Task: estimate the DFT-r2SCAN result for hexagonal C2 Ga1 Mn2 Ti1 (P6₃/mmc, no. 194).
Answer: colour CIELAB (L*) 78, colour CIELAB (a*) 0.00, colour CIELAB (b*) 2 and colour CIELAB (C*) 2

Q: What does DFT-r2SCAN give for trigonal Ni2 Se3 Zn1 (P3̄m1, no. 164)?
A: The states at the Fermi level is 0.17 per eV per atom.

Task: estimate the DFT-r2SCAN result for tetragonal Ba1 Cd1 La2 (P4mm, no. 99) (remark: doubtful).
Answer: mean Fermi velocity 2.370 10⁵ m/s

Q: What does DFT-r2SCAN give for Cl interstitial at the TiSi(101)/Si(001) interface (1.69×10¹⁴ per cm²) (remark: another sort of site lies lower; a lone dopant may differ; an idealized interface; this method failed its lab check)?
A: The energy relative to the main interface site (as an interstitial, in the interior of Si) is 1.35 eV, the energy relative to the main interface site (as an interstitial, in the interface) is 0.00 eV, the energy relative to the main interface site (in place of Si, in the first atomic layer of TiSi) is -1.27 eV, the energy relative to the main interface site (as an interstitial, in the interior of TiSi) is 2.34 eV and the energy relative to the main interface site (in place of Si, in the interior of TiSi) is 0.24 eV.